Calculated properties

Within PBEsol+DMFT, monoclinic AgRhF5 [#15] is found to have a largest persistent d-electron local moment in the paramagnet of 0.039 Bohr magnetons and a largest instantaneous d-electron local moment of 0.894 Bohr magnetons. Within PBEsol+DMFT, Hf2CoAl3 [Cmmm] (on the lattice of Ti2CoAl3) is found to have a largest persistent d-electron local moment in the paramagnet of 0.398 Bohr magnetons, a largest instantaneous d-electron local moment of 1.480 Bohr magnetons and a quasiparticle mass renormalisation of 1.311.